Simulation summary

Task: estimate the BEEF-vdW result for Ba₂Au₄ZnGaIn₂ (space group C222).
Answer: conventional cell volume (20 atoms) 529.0 Å³

Task: estimate the HSE06 result for Li2HfZr3N6 (space group Cm).
Answer: conventional cell volume 279.9 Å³, number of formula units Z 2 and volume per atom 11.66 Å³

Task: estimate the MACE-MPA-0 (machine-learned potential) result for In₂GaSb₃ (space group P-3m1).
Answer: conventional cell volume 162.1 Å³ and number of formula units Z 1

Task: estimate the HSE06 result for SnO(SO₄) (space group C2/c).
Answer: conventional cell volume (28 atoms) 373.0 Å³ and volume per atom 13.32 Å³

Task: estimate the PET-OMat-S (machine-learned potential) result for AgPt₂Zn (space group I-4m2).
Answer: conventional cell volume (8 atoms) 126.0 Å³

Q: What does r²SCAN give for Ca₄Pt₃Cu (space group Pmm2)?
A: The conventional cell volume (Z = 1) is 183.7 Å³ and the volume per atom is 22.96 Å³.

Q: What does r²SCAN give for Au₃Ag₃Sn₂ (space group P-6m2)?
A: The conventional cell volume is 151.7 Å³ and the number of atoms in the cell is 8.

Q: What does PBE+D3 give for In₂GaAlSe₆ (space group R3)?
A: The conventional cell volume (hexagonal axes) is 712.1 Å³, the number of formula units Z is 3 and the volume per atom is 23.74 Å³.